Calculated properties

Within r²SCAN, trigonal BaMgZn2Ge2 in P-3m1, no. 164 is found to have a L* value of 77, a CIELAB red-green coordinate a* of -1, a colour coordinate b* of -2 and a chroma in the CIE L*a*b* colour space of 2.
Ta3Ni4Si4 in Immm was studied in r²SCAN, where its L* value equals 75, its CIELAB red-green coordinate a* equals -1, its colour coordinate b* equals 1 and its chroma in the CIE L*a*b* colour space equals 1.
Within r²SCAN, LaZrPt in P4/nmm is found to have a L* value of 77, a CIELAB red-green coordinate a* of 1, a colour coordinate b* of 1 and a chroma in the CIE L*a*b* colour space of 1.
Within r2SCAN+rVV10, monoclinic La4AuPTe2 in P2/m, no. 10 is found to have a L* value of 55, a CIELAB red-green coordinate a* of 0.00, a colour coordinate b* of -6 and a chroma in the CIE L*a*b* colour space of 6.
Within r²SCAN, tetragonal YSc2Zn3 in P4/mmm, no. 123 is found to have a L* value of 75, a CIELAB red-green coordinate a* of 0.00, a colour coordinate b* of 3 and a chroma in the CIE L*a*b* colour space of 3.
Within r²SCAN, Mg4Rh2Ag in R-3m is found to have a L* value of 83, a CIELAB red-green coordinate a* of 0.00, a colour coordinate b* of 6 and a chroma in the CIE L*a*b* colour space of 6.
tetragonal BaNi2Sb2 in I4/mmm, no. 139 was studied in r²SCAN, where its L* value equals 68, its CIELAB red-green coordinate a* equals 5, its colour coordinate b* equals 11 and its chroma in the CIE L*a*b* colour space equals 12.
tetragonal MgAg3Au4 in I4/mmm, no. 139 was studied in r²SCAN, where its L* value equals 90, its CIELAB red-green coordinate a* equals 4, its colour coordinate b* equals 12 and its chroma in the CIE L*a*b* colour space equals 13.